{"compound": "PtTeCl2", "space_group": "P-1", "method": "r2SCAN+rVV10", "conduction-band effective mass [m0]": 0.61}
{"compound": "Tl3Sm3NpS8", "space_group": "R-3m", "method": "r2SCAN+rVV10", "conduction-band effective mass [m0]": 4.10}
{"compound": "Rb3Mn2PdCl9", "space_group": "P-3m1", "method": "r2SCAN+U+rVV10", "conduction-band effective mass [m0]": 0.83}
{"compound": "SbBO3", "space_group": "P-1", "method": "r2SCAN+rVV10", "conduction-band effective mass [m0]": 1.20}
{"compound": "C26H28CoN4O12", "space_group": "P-1", "method": "r2SCAN+rVV10", "conduction-band effective mass [m0]": 21.00}
{"compound": "C18H10F3NO6S4", "space_group": "P-1", "method": "optPBE-vdW", "remark": "doubtful", "conduction-band effective mass [m0]": 7.66}
{"compound": "Rb3Pm3ThSe8", "space_group": "R-3m", "method": "r2SCAN+rVV10", "conduction-band effective mass [m0]": 0.68}
{"compound": "LiAgSO4", "space_group": "I-4", "method": "TASK", "conduction-band effective mass [m0]": 0.68}